At the DFT-r2SCAN level, YNi2GeSi (I4mm) shows an interband contribution to ε2 at 0.5 eV of 54, an interband contribution to ε2 at 0.75 eV of 37, an interband contribution to ε2 at 1 eV of 22, an interband contribution to ε2 at 1.25 eV of 14, an interband contribution to ε2 at 1.5 eV of 12 and an interband contribution to ε2 at 2 eV of 9.5. According to DFT-r2SCAN, Ti5Ga11 (No. 99) has an interband contribution to ε2 at 0.5 eV of 50, an interband contribution to ε2 at 0.75 eV of 36, an interband contribution to ε2 at 1 eV of 28, an interband contribution to ε2 at 1.25 eV of 31, an interband contribution to ε2 at 1.5 eV of 29 and an interband contribution to ε2 at 2 eV of 26. According to DFT-r2SCAN, Sc4CuZn (No. 123) has an interband contribution to ε2 at 0.5 eV of 57, an interband contribution to ε2 at 0.75 eV of 39, an interband contribution to ε2 at 1 eV of 31, an interband contribution to ε2 at 1.25 eV of 22, an interband contribution to ε2 at 1.5 eV of 18 and an interband contribution to ε2 at 2 eV of 15. According to DFT-r2SCAN, Ti3AuC (No. 11) has an interband contribution to ε2 at 0.5 eV of 59, an interband contribution to ε2 at 0.75 eV of 44, an interband contribution to ε2 at 1 eV of 42, an interband contribution to ε2 at 1.25 eV of 34, an interband contribution to ε2 at 1.5 eV of 26 and an interband contribution to ε2 at 2 eV of 21. At the DFT-r2SCAN level, Pd5PtSn4 (No. 71) shows an interband contribution to ε2 at 0.5 eV of 68, an interband contribution to ε2 at 0.75 eV of 43, an interband contribution to ε2 at 1 eV of 30, an interband contribution to ε2 at 1.25 eV of 24, an interband contribution to ε2 at 1.5 eV of 19 and an interband contribution to ε2 at 2 eV of 18. At the DFT-r2SCAN level, Ni4Pd5Ag (No. 123) shows an interband contribution to ε2 at 3 eV of 9.8 and an interband contribution to ε2 at 5 eV of 4.7. At the DFT-r2SCAN level, Sr2RuPt3Ge4 (No. 115) shows an interband contribution to ε2 at 0.5 eV of 39, an interband contribution to ε2 at 0.75 eV of 48, an interband contribution to ε2 at 1 eV of 36, an interband contribution to ε2 at 1.25 eV of 29, an interband contribution to ε2 at 1.5 eV of 26 and an interband contribution to ε2 at 2 eV of 19. At the DFT-r2SCAN level, HfPd5 (No. 65) shows an interband contribution to ε2 at 3 eV of 17 and an interband contribution to ε2 at 5 eV of 8.6.